| Formula | Symmetry | Method | Inverse range of the screening [Å⁻¹] |
|---|---|---|---|
| Cu2In2Se3S | C2 | a fit to the RPA's screening (on r²SCAN's bands) | 1.19 |
| LaBiGa2O6 | Cmc21 | a fit to the RPA's screening (on r²SCAN's bands) | 1.41 |
| YSbSe3 | Pnma | a fit to the RPA's screening (on r²SCAN's bands) | 1.19 |